Computed values

vdW-DF3-opt2 run on CdCl2-type CoCl₂ finished: site-resolved spin magnetic moment of Co = 2.47 Bohr magnetons [experiment: ordered moment 3.1 μB (rhombohedral, for Co, neutron diffraction)]